First-principles data

r2SCAN run on Sm/Ga2AsSb(001) finished: interface energy = -3.10 J/m^2
r2SCAN run on Y3Si5/Ga2AsSb(001) finished: interface energy = 0.58 J/m^2
r2SCAN run on ReB2/4H-SiC(000-1) finished: interface energy = 2.03 J/m^2
r2SCAN run on TiCu2Al/In2AsP(001) finished: interface energy = 0.72 J/m^2
r2SCAN run on BeCu/In2AsP(001) finished: interface energy = 1.23 J/m^2
r2SCAN run on ZrNi2Ga on diamond(110) finished: interface energy = 3.60 J/m^2
r2SCAN run on C49-TiSi2/Si(100), with interfacial Be finished: interface energy = 1.57 J/m^2
r2SCAN run on V2H/α-Ga2O3(0001) finished: interface energy = -2.05 J/m^2